First-principles data

Compound, Symmetry, Case, measured, Functional, Remark, net magnetic moment μ [μ_B/atom]
Fe7Co, R-3m, -, -, PBEsol+SOC, -, 2.21
Mg₄Ga₇AlSn₄N₁₆, I4̄, -, -, r2SCANh, -, 0.00
NiMnRuO₄, Imma, -, -, r2SCAN+U, -, 0.71
6R-tantalum(IV) selenide, R3m, -, -, r2SCAN+rVV10, -, 0.12
CePd2Al8, C2/m, -, -, r²SCAN, -, 0.00
MnNiSe₃, R3̄, "(0001)-oriented surface, 10.5 Å slab", -, GGA-PBEsol, -, 0.51
Gd3RuO7, Cmcm, -, -, r²SCAN, -, 0.00
Ti₁₃Bi₃, Amm2, -, -, r²SCAN, -, 0.27
NiIr, Pmma, -, -, r²SCAN, -, 0.00
CaPtGa₄, Cmcm, -, -, r²SCAN, -, 0.00
Ti₄Pd₁₅Au, P4/mmm, -, -, r²SCAN, -, 0.00
GeSeS, Cc, -, -, r2SCAN+rVV10, -, 0.00
Sc₆RuSn₂, P6̄2m, -, -, r²SCAN, -, 0.11
Ti2AgAu, Pmm2, 1 + 1 superlattice, -, DFT-LDA, doubtful: the result may owe much to the strain of another method's geometry, 0.28
Y₈NiAg₂, Cm, -, -, r²SCAN, -, 0.11
K4YPu3O12, I4/mmm, -, -, r²SCAN, -, 0.25
GdCuW₂O₈, P1̄, -, -, r²SCAN, -, 0.58
magnetite (Fe3O4), Fd-3m, -1.5% uniaxial strain along [001], "unstrained Fe3O4 (inverse spinel, Fd-3m): saturation moment per atom = 0.586 μB (low temperature)", GGA-PBEsol, -, 0.86
Cd2SnGeP4, I-4, -, -, HSE, -, 0.00
Fr2EuF4, I4/mmm, -, -, r²SCAN, -, 0.99
Fe₂PtAl₃, P4/mmm, -, -, r2SCAN+SOC, -, 0.04
Be₃Mn₃Se₄Te₂, P3m1, -, -, HLE17, not the ground state, 1.25
RuO₂ (ruthenia), Pbcn, -, -, r²SCAN, -, 0.00
NaTlCuCl₆, C2, -, -, r2SCAN+U+rVV10, -, 0.00